Compound	Symmetry	System	Theory	HSE06 exfoliation energy without dispersion correction [meV Å⁻²]
trigonal Li2Ge(OH)6	P-3	scheme: MBD-FI, parts: layers	HSE06 without dispersion (on r2SCAN+rVV10's structures)	14.0